crystal, symmetry, system, theory, "energy barrier for dissociating gaseous N2 on the surface from a machine learning force field (MLFF), with structures optimised by the same model [eV]", "dissociation barrier of adsorbed N2 (MLIP, on MLIP-relaxed structures) [eV]"
Ca1 P4 Rh3 Ru3, No. 187, (10-11) slab, "PET-MAD (on structures that it relaxed, not DFT)", 1.93, 3.44